orthorhombic AlZr₃Te (space group No. 63); r²SCAN+SOC; density of states within about 0.2 eV of the Fermi level 0.742 states/eV per atom
rhombohedral NbLaP₂ (space group No. 166); LDA; density of states within about 0.2 eV of the Fermi level 0.388 states/eV per atom; mean Fermi velocity 3.964 10⁵ m/s
tetragonal AlSn₂MgCa (space group No. 119), on the lattice of CaMgGa2Al; HSE06; density of states within about 0.2 eV of the Fermi level 0.325 states/eV per atom
MnP-type WP (space group Pnma), -1% biaxial strain in the (010) plane; HSE06; density of states within about 0.2 eV of the Fermi level 0.278 states/eV per atom; energy relative to the unstrained cell 4.819 meV/atom; mean in-plane stress, positive in tension -5.566 GPa
Mg4Sc5Ni (space group P4/mmm); HSE06; density of states within about 0.2 eV of the Fermi level 0.571 states/eV per atom; shear modulus (Hill average) 29.65 GPa; Young's modulus (Hill average) 75.57 GPa; elastic constant C11 113.5 GPa; elastic constant C12 15.83 GPa; elastic constant C13 46.03 GPa
orthorhombic Cu₃IrTa₄ (space group No. 47), +1.5% uniaxial strain along [010]; optB86b-vdW; density of states within about 0.2 eV of the Fermi level 0.747 states/eV per atom
trigonal In₃PAs₂ (space group No. 164); PBEsol+D3 (remark: doubtful); density of states within about 0.2 eV of the Fermi level 0.466 states/eV per atom
Zn3CuO (space group Pm-3m); r2SCAN; density of states within about 0.2 eV of the Fermi level 0.222 states/eV per atom